First-principles data

Q: What does the RPA on formation and cohesion (on r2SCAN's orbitals) give for orthorhombic MgSiN2 [Pna21]?
A: The formation energy E_f at the RPA level is -1.32 eV per atom and the RPA cohesive energy is 5.16 eV per atom.